Computed values

## O6Pt2Zn in P-31m, trigonal
r²SCAN results
reflection dip wavelength λ_dip: 630 nm
reflectivity at the bottom of the spectral dip: 16 %